Calculated properties

formula & symmetry & system & functional & remark & energy of formation [eV per atom] & lab value \\
\hline
Na3B3Te2O12 & Ia-3d & - & r2SCAN & - & -1.8 & - \\
InZn3GaSe6 & R3m, No. 160 & - & LDA & doubtful: it includes the strain energy of another functional's geometry & -0.5 & - \\
Ca2NiFeN2 & Pmmm, No. 47 & - & r2SCAN & - & -0.7 & - \\
W2Nb2V3CrC6 & Pm & - & MACE-MPA-0 (machine-learned potential) & - & -0.3 & - \\
HfRh6In5 & Cmmm, No. 65 & - & r2SCAN & - & -0.6 & - \\
Cs3Cu2I5 & Pnma, No. 62 & - & PBE0 & - & -1.2 & - \\
SrZrO3 & Pmc21, No. 26 & - & r2SCAN & - & -3.6 & SrZrO3 (Pnma): formation enthalpy = -1767.3 kJ/mol (298 K) \\
Sn2CGe & Fmm2 & - & BEEF-vdW & - & 0.5 & - \\
TiV2Tc3 & Cmmm, No. 65 & - & r2SCAN & - & -0.5 & - \\
orthoferrite YbFeO3 & Pnma & - & revPBE+D3 & - & -2.1 & - \\
ordered Sn0.1875Ge0.75Si0.0625 & R3m, No. 160 & - & PET-MAD-S 1.6 (machine-learned potential) & - & 0.0 & - \\
Ba8P5 & C2/m, No. 12 & - & r2SCAN+rVV10 & - & -1.1 & - \\
ScMn2P2 & I4/mmm & - & SevenNet-l3i5 (machine-learned potential) & doubtful: it relaxed to a cell whose proportions differ from the given one's by over 8% & -1.0 & - \\
Ba6N3I2Cl & P-3m1, No. 164 & - & r2SCAN+rVV10 & - & -1.4 & - \\
CaRh3Si2 & Imma, No. 74 & - & r2SCAN & - & -1.0 & - \\
La3Pd2Sn3 & Cmcm, No. 63 & - & r2SCAN & - & -1.0 & - \\
In6P4AsSb & P3m1 & - & PBEsol+D3(BJ) & doubtful: it includes the strain energy of another functional's geometry & -0.1 & - \\
Ba2Mo2F11 & P32, No. 145 & - & r2SCAN+U & - & -3.3 & - \\
La3RuAl & Fmmm, No. 69 & - & r2SCAN & - & -0.3 & - \\
Tl2LaCeS4 & P2/m, No. 10 & - & r2SCAN+rVV10 & - & -1.7 & - \\
LaTlI & P-3m1, No. 164 & sheet, 1L & rVV10 & - & -1.0 & - \\
CaLaCu2Si2Ge2 & Amm2, No. 38 & m/n superlattice, m = 1, n = 1 & HSE06 & - & -0.5 & - \\
Sc3P2 & Pnma & - & r2SCAN & - & -1.4 & - \\
SrMg2In2 & P4/nmm & - & r2SCAN & - & -0.3 & - \\
Co2Ni3Pd & R-3m, No. 166 & - & r2SCAN & - & 0.0 & - \\
ZrMoO4 & C2/m & - & r2SCAN+U & - & -2.9 & - \\
K2MgSnTe4 & I-42m, No. 121 & - & r2SCAN & - & -0.9 & - \\
Fr2Np2O7 & C2/m & - & r2SCAN & - & -2.8 & - \\
Ca2DyUO6 & R3, No. 146 & - & r2SCAN+U & - & -3.6 & - \\
MgRhAl & P-62m, No. 189 & - & TM & doubtful: it includes the strain energy of another functional's geometry & -0.5 & - \\
AgAl2S3I & Cm, No. 8 & - & PBEsol & - & -0.8 & - \\
PtIrNi & P3m1, No. 156 & - & r2SCAN & - & 0.1 & - \\